Simulation summary

HSE06 gives rhombohedral CdHg3Te4 in R3m (at 1 GPa) a calculated band-gap energy of 0.3 eV.
r²SCAN gives tetragonal VNi9Zn2 in P4/mmm a B0 of 208 GPa.
r2SCAN+rVV10 predicts that La4GaBiO in Cmcm has an O 2p projected DOS at the Fermi level (states/eV per O atom) of 0.052.
r2SCAN+rVV10 gives tetragonal Ba2PdAg3Bi4 in P-4m2 a Ba 5d projected DOS at the Fermi level (states/eV per Ba atom) of 0.37, a Pd 4d projected DOS at the Fermi level (states/eV per Pd atom) of 0.51, an Ag 4d projected DOS at the Fermi level (states/eV per Ag atom) of 0.084, a Bi 6s projected DOS at the Fermi level (states/eV per Bi atom) of 0.032 and a Bi 6p projected DOS at the Fermi level (states/eV per Bi atom) of 0.62.